## orthorhombic RuP4 [C2221, orthorhombic]
DFT-PBEsol results
cell volume (Z = 4): 304.8 Å³